Computed values

When ScIn3S6 [R3, no. 146] is calculated with AMSET without the carriers' screening of phonons (r2SCAN's bands fitted to HSE06's, with spin-orbit coupling), the Fröhlich scattering fraction for electrons in the impurity-free crystal at 900 K is 97 %, the n-type power factor anisotropy at 900 K (AMSET, best-axis peak over worst-axis value at the same doping) is 6.5, the peak n-type thermoelectric power factor S²σ at 900 K along the most favorable axis, from AMSET is 7.1 μW/(cm K²), the σ (AMSET, n_e = 10¹⁹ cm⁻³, T = 900 K) is 22 S/cm and the AMSET carrier mobility at an n-type doping level of 10¹⁹ cm⁻³ and T = 900 K is 14 cm²/Vs.